First-principles data

At the RPBE level, the (1 2 1) facet of orthorhombic CaFe2B6 in Immm shows an E_ads of OH (RPBE) of -0.90 eV, an E_ads of OOH (RPBE) of 2.60 eV and a RPBE adsorption energy difference (OH minus OOH) of -3.507 eV.